Computed values

We ran MACE-MPA-0+D3(BJ) (machine-learned potential) on a B-for-Si substitution in InSiTe$_{3}$ in P-31m (1/6 substitution) and found that its substitution energy is 0.86 eV.
We ran r2SCAN+rVV10 on NaAgSn$_{2}$Cl$_{6}$ in R3 and found that its calculated direct band gap with SOC is 3.57 eV.